{"formula": "HfO2-BaO glass (molar ratio 81:19)", "xc": "r²SCAN", "remark": "a learned potential made the glass", "ε_s": 17.385}
{"formula": "Al2O3-HfO2 glass (molar ratio 50.4:49.6)", "xc": "r²SCAN", "remark": "a learned potential made the glass", "ε_s": 11.915}
{"formula": "amorphous Zr51Ti28La21 oxide", "xc": "r²SCAN", "remark": "a learned potential made the glass", "ε_s": 26.464}
{"formula": "SiO2-B2O3-Al2O3 glass (molar ratio 90.1:6:3.8)", "xc": "r²SCAN", "remark": "a learned potential made the glass", "ε_s": 3.942}
{"formula": "amorphous Si58B36Zr6 oxide", "xc": "r²SCAN", "remark": "a learned potential made the glass", "ε_s": 4.193}
{"formula": "S43Se38Sb19 glass", "xc": "r²SCAN", "remark": "a learned potential made the glass", "ε_s": 13.2}